Computed values

crystal, space group, method, result
MnPd9Te2, P4/mmm, r2SCAN, closest Mn–Pd contact distance 2.77 Å; closest Pd–Pd contact distance 2.77 Å; closest Pd–Te contact distance 2.80 Å
rhombohedral MgNa2P2O7, "R32, No. 155", r2SCAN, closest P–O contact distance 1.51 Å; closest Mg–O contact distance 2.07 Å; closest Na–O contact distance 2.46 Å
triclinic Bi25O38, "P1, No. 1", r2SCAN, closest Bi–O contact distance 2.06 Å
monoclinic Na3OsO6H2, "P21/m, No. 11", r2SCAN, closest O–H contact distance 0.97 Å; closest Os–O contact distance 1.77 Å; closest Na–O contact distance 2.29 Å
hexagonal SnPrLi, "P63mc, No. 186", r2SCAN, closest Li–Sn contact distance 2.76 Å; closest Li–Pr contact distance 3.24 Å
triclinic MnCoRbCl6, "P1, No. 1", r2SCAN+U+rVV10, closest Mn–Cl contact distance 2.31 Å; closest Co–Cl contact distance 2.36 Å; closest Rb–Cl contact distance 3.22 Å
monoclinic Rh2GeAs, "P21/m, No. 11", r2SCAN, closest Rh–As contact distance 2.43 Å; closest Rh–Ge contact distance 2.45 Å
cubic Pd2RbH, "Fd-3m, No. 227", r2SCAN, closest Pd–H contact distance 1.80 Å; closest Rb–Pd contact distance 3.44 Å
monoclinic silver orthomolybdate, "Cm, No. 8", r2SCAN, closest Mo–O contact distance 1.77 Å; closest Ag–O contact distance 2.30 Å
tetragonal Bi8Pt3Ca4, "P-4m2, No. 115", r2SCAN+rVV10, closest Pt–Bi contact distance 2.72 Å; closest Ca–Pt contact distance 3.14 Å; closest Bi–Bi contact distance 3.29 Å
monoclinic RhAuSe4, "C2/m, No. 12", r2SCAN, closest Rh–Se contact distance 2.44 Å; closest Au–Se contact distance 2.47 Å
TiCoRuSn, F-43m, r2SCAN, closest Co–Sn contact distance 2.68 Å; closest Ti–Ru contact distance 2.68 Å
tetragonal Cu2LiP2, "I4/mmm, No. 139", r2SCAN, closest P–P contact distance 2.14 Å; closest Cu–P contact distance 2.33 Å; closest Li–P contact distance 2.93 Å
monoclinic copper monoxide, "C2/m, No. 12", r2SCAN, closest Cu–O contact distance 1.91 Å
triclinic VN3S2Cl2, "P-1, No. 2", r2SCAN+rVV10, closest N–S contact distance 1.58 Å; closest V–N contact distance 1.72 Å; closest V–Cl contact distance 2.25 Å
monoclinic Ti3La2O9, "C2/m, No. 12", r2SCAN, closest Ti–O contact distance 1.85 Å; closest La–O contact distance 2.55 Å
La8AsP3Se4, R-3m, r2SCAN+rVV10, closest La–P contact distance 2.97 Å; closest La–As contact distance 3.01 Å; closest La–Se contact distance 3.07 Å
tetragonal Ag2ScY, "P4/mmm, No. 123", r2SCAN, closest Sc–Ag contact distance 2.94 Å; closest Y–Ag contact distance 3.16 Å
SrTh(CN2)3, R3, r2SCAN, closest C–N contact distance 1.22 Å; closest Th–N contact distance 2.39 Å; closest Sr–N contact distance 2.61 Å
triclinic C14H13BrF4N2O, "P-1, No. 2", r2SCAN+rVV10, closest H–O contact distance 1.04 Å; closest C–H contact distance 1.09 Å; closest C–F contact distance 1.33 Å; closest C–N contact distance 1.33 Å; closest C–O contact distance 1.33 Å; closest C–C contact distance 1.38 Å
trigonal AgCuBa6, "P-31c, No. 163", r2SCAN, closest Ba–Cu contact distance 3.24 Å; closest Ba–Ag contact distance 3.34 Å
rhombohedral InAu8Ca3, "R3m, No. 160", r2SCAN, closest Au–Au contact distance 2.78 Å; closest Ca–Au contact distance 3.16 Å; closest Au–In contact distance 3.20 Å
tetragonal GaInPd2Sr, "P4/nmm, No. 129", r2SCAN, closest Pd–Ga contact distance 2.51 Å; closest Pd–In contact distance 2.77 Å; closest Sr–Pd contact distance 3.34 Å
orthorhombic Zn4PtBa, "Pmma, No. 51", r2SCAN, closest Pt–Zn contact distance 2.45 Å; closest Zn–Zn contact distance 2.72 Å; closest Ba–Pt contact distance 3.17 Å